Calculated properties

Cs3TaSe2Po2 (Fmm2, #42) by PET-MAD-S 1.6 (machine-learned potential) => volume 45.7 A^3/atom
CaMg4S5 (C2/m, #12) by r²SCAN (remark: without LO-TO splitting) => highest optical phonon frequency at Γ 326 1/cm
AgCNH2S2 (I-42d, #122), p-type conduction by r²SCAN + spin-orbit coupling => thermopower S with 1e+18 carriers/cm³ at 300 K 725 uV/K, thermopower S with 1e+19 carriers/cm³ at 300 K 527 uV/K, thermopower S with 1e+20 carriers/cm³ at 300 K 330 uV/K, thermopower S with 1e+21 carriers/cm³ at 300 K 143 uV/K
HfAu3S4 (P-43m, #215) by vdW-DF2 (remark: without LO-TO splitting) => highest optical phonon frequency at Γ 308 1/cm
Bi14MoO24 (I4/m) by r²SCAN shifted to the HSE06 gap => refractive index at 589 nm (E ⊥ c) 2.39, real part of the refractive index for E ∥ c at 589 nm 2.12
CsH5P2O6 (C2/c) by HSE => optical permittivity ε_opt 2.23, refraction index 1.49, birefringence 0.040, optical reflectivity at photon energies below Eg 0.039, electronic polarisability 13.0 Å³ per formula unit
In2TeSe (P-6m2, #187), P-6m2 order with 0% unlike pairs by rev-vdW-DF2 => relative energy vs. the P-6m2 ordering with 33% heteroatomic pairs 0.767 meV/atom
KLi2SiF8 (P-1, #2) by HSE => calculated electronic band gap 4.30 eV
TaRhPd2 (P4/mmm) by r²SCAN => Ta 5d partial density of states at the Fermi level per eV per Ta atom 0.31, Rh 4d partial density of states at the Fermi level per eV per Rh atom 0.075, Pd 4d partial density of states at the Fermi level per eV per Pd atom 0.049
CuAg5Au2 (Pbam, #55) by r²SCAN => occupation n_3d per Cu atom 9.8, barycentre of the filled part of the Cu 3d band referenced to the Fermi energy -2.46 eV, occupation n_4d per Ag atom 9.9, barycentre of the filled part of the Ag 4d band referenced to the Fermi energy -4.78 eV, occupation n_5d per Au atom 9.8, barycentre of the filled part of the Au 5d band referenced to the Fermi energy -4.48 eV
CaMgAgSn2 (I-4m2) by r²SCAN => K0 51 GPa
Zn5SeTe4 (I-4) by GGA-PBEsol => ΔEf -0.45 eV per atom